1. LiGa₂Ge in Fm-3m: WC (remark: doubtful) average Fermi velocity 6.860 10⁵ m/s
2. B11 TiAg in P4/nmm, +1.5% biaxial strain in the (001) plane: DFT (PBEsol) (remark: doubtful) average Fermi velocity 2.827 10⁵ m/s, E_strained − E_unstrained 3.423 meV atom⁻¹
3. TiAl3-type TaGa₃, keeping the TaAl₃ lattice: vdW-DF (remark: doubtful) average Fermi velocity 3.646 10⁵ m/s
4. CsCl-type MgPd, +2% biaxial strain in (001), no Poisson relaxation: DFT (PBEsol) (remark: doubtful) average Fermi velocity 6.235 10⁵ m/s, E_strained − E_unstrained 7.067 meV atom⁻¹
5. tetragonal TiH₂: WC (remark: doubtful) average Fermi velocity 2.417 10⁵ m/s
6. CrB-type CaSi in Cmcm: DFT-LDA (remark: doubtful) average Fermi velocity 3.405 10⁵ m/s
7. TiMoCu2 in P-6m2, on the lattice of TiTaCu2: r2SCAN+rVV10 (remark: doubtful) average Fermi velocity 2.643 10⁵ m/s
8. Ti in P6/mmm, P = 12 GPa: DFT (PBE) average Fermi velocity 2.639 10⁵ m/s
9. YGa2 in P6/mmm, -1.5% biaxial strain in the (11-20) plane: optB86b-vdW average Fermi velocity 6.271 10⁵ m/s
10. B2 CoAl: WC (remark: doubtful) average Fermi velocity 2.970 10⁵ m/s
11. 4H-Ag in P63/mmc, started as P63/mmc: DFT (PBE) (remark: doubtful) average Fermi velocity 13.71 10⁵ m/s, energy relative to fcc -3.81 meV atom⁻¹
12. Ba in Im-3m: revTPSS (remark: doubtful) average Fermi velocity 3.476 10⁵ m/s